First-principles data

kesterite SnZnCu2S4; r2SCAN; unit cell volume (Z = 2) 317.2 Å³
In3PAsSb [Cm]; PET-OMat-S (machine-learned potential); unit cell volume (12 atoms) 367.8 Å³; volume per atom 30.65 Å³